Fe7Ni8Si8 (F-43m, No. 216) was studied in DFT-r2SCAN, where its total spin moment per formula unit equals 24.00 μB.
Within DFT-HSE06, Na5Ni3F18 (C2, No. 5) is found to have a magnetic moment of 1.00 μB/formula unit.
Within DFT-PBEsol, RhPtNiGa (F-43m) (remark: another spin order may be lower) is found to have a net moment of 0.91 μB/formula unit.
Within DFT-r2SCAN, BaPtS3 (Pnma, No. 62) is found to have a net magnetic moment of 0.00 μB per formula unit.
BaTcRuB2 (I-4m2, No. 119) was studied in DFT-r2SCAN, where its magnetic moment per formula unit equals 0.00 μB.
HgCdSe2 (R3m, No. 160) was studied in r²SCAN+rVV10, where its net moment equals 0.00 μB per formula unit.
pyrochlore Ca2Os2O7 was studied in DFT-r2SCAN, where its total magnetic moment equals 6.00 μB per formula unit.
Within MS2, C15 NbCo2 (Fd-3m) (remark: in its own antiferromagnetic order) is found to have a net moment per formula unit of 0.00 μB.
BaBi2Ta2O9 (barium bismuth tantalate) (I4/mmm, No. 139) was studied in DFT-r2SCAN, where its magnetic moment equals 0.00 μB/formula unit.
Within PBE0, HfSiO4 (I41/amd) is found to have a magnetic moment of 0.00 μB per formula unit.
CuGa4 (I4/mmm) was studied in vdW-DF-cx, where its magnetic moment equals 0.00 μB per formula unit.
Within DFT-r2SCAN, CaLaCo2O6 (Fm-3m) (remark: another spin order may be lower) is found to have a total magnetic moment per formula unit of 4.06 μB.
Within DFT-r2SCAN, BaFe2B2 (I4/mmm) (remark: the magnetic order is undecided) is found to have a magnetic moment per formula unit of 0.00 μB.
Au2Ti5Sn17O48 (C2) was studied in r²SCANh (remark: the magnetic order is undecided), where its magnetic moment per formula unit equals 0.00 μB.
Within r²SCAN+U, Cs2MnO3 (C2, No. 5) (remark: the magnetic order is undecided) is found to have a total magnetic moment of 3.0 μB per formula unit.
Within DFT-r2SCAN, Fe2NiB (I-4, No. 82) is found to have a magnetic moment per formula unit of 5.55 μB.